compound  space group  system  functional  result
GaSn2VO6  No. 146  -  r2SCAN meta-GGA  atomic volume 11.7 Å³/atom
Cs2MgMnH6  No. 164  -  r2SCAN meta-GGA  Cs 5p orbital occupancy per atom 6.0; barycentre of the filled part of the Cs 5p band referenced to the valence band edge E_v -10.03 eV; Mn 3d orbital occupancy per atom 6.1; barycentre of the filled part of the Mn 3d band referenced to the valence band edge E_v -1.49 eV; H 1s orbital occupancy per atom 1.5; barycentre of the filled part of the H 1s band referenced to the valence band edge E_v -4.13 eV
Tl2TcBr6  No. 225  -  r2SCAN+rVV10  ρ 6.12 g cm⁻³
Na4ThS4  C2/m  -  HSE06 hybrid DFT  theoretical minimum direct band gap 3.48 eV; theoretical electronic band gap E_g with SOC included 3.47 eV; theoretical min. direct gap (incl. SOC) 3.47 eV
MgZr2C  No. 194  -  r2SCAN meta-GGA  mean density of states in a window of roughly ±0.2 eV centred on E_F 0.717 states/eV per atom
Ba2InTaO6  No. 225  -  HSE06 with spin-orbit coupling where it matters, over all directions  CBM effective mass 3.15 mₑ
Na2YBiTe4  No. 10  +2% biaxial strain in the (100) plane  HSE06 hybrid DFT  theoretical lowest direct bandgap 1.982 eV
LaAcO2(O2)  Cm  -  r2SCAN meta-GGA  valence-band separation E_v1 − E_v2 0.09 eV
Mg2Pd5Pt  No. 55  -  r2SCAN meta-GGA  average Mg Bader charge 1.63 e; average Pd Bader charge -0.49 e; average Pt Bader charge -0.81 e
TaNb6  No. 139  -  SevenNet-l3i5 (machine-learned potential)  formation energy from the elements 0.00 eV per atom
Ba2Pt(OH)8  No. 61  -  r2SCAN shifted to the HSE06 gap  photon energy at which the direct absorption coefficient reaches 1 μm⁻¹ 5.02 eV; theoretical E_onset − E_g 0.62 eV; photon energy at which the direct absorption coefficient reaches 10 μm⁻¹ 6.13 eV; absorption coefficient at 589 nm from direct transitions 0.00 per μm; ideal solar cell efficiency η (thickness L = 0.5 μm, direct absorption) 0.0 %
Rb2CaI2Br2  No. 139  -  r2SCAN+rVV10  formation energy relative to the convex hull 7 meV atom⁻¹; cohesive energy per atom 3.37 eV per atom; ρ 3.63 g cm⁻³; formation energy with SOC -1.965 eV per atom
Fe3MgSn2  P6/mmm  -  DFT (PBEsol)  mean density of states in a window of roughly ±0.2 eV centred on E_F 0.665 states/eV per atom; degree of spin polarisation around E_F -36.71 %; modulus of rigidity (Hill average) 57.91 GPa; Young's modulus E in the Hill approximation 148.2 GPa; C11 184.6 GPa; C12 89.31 GPa
La4Cu3Zn  No. 25  -  r2SCAN meta-GGA  La 5d orbital occupancy per atom 2.4; La 5d-band center vs. E_F (occupied states) -1.45 eV; La 4f orbital occupancy per atom 0.1; La 4f-band center vs. E_F (occupied states) -1.32 eV; Cu 3d orbital occupancy per atom 9.7; Cu 3d-band center vs. E_F (occupied states) -3.18 eV
ErCuAl  No. 189  -  r2SCAN meta-GGA  plasma energy 4.04 eV; Fermi velocity v_F (rms) 4.42 ×10⁵ m/s; electrical resistivity times electron MFP 14.2 ×10⁻¹⁶ Ω m²; ω_p,min 3.70 eV; Drude plasma energy (maximum over directions) 4.65 eV; ρλ product along the best axis 11.1 ×10⁻¹⁶ Ω m²
zinc-blende AlP  No. 216  +1.2% uniaxial strain along [111]  DFT-LDA  atomic volume 20.2 Å³/atom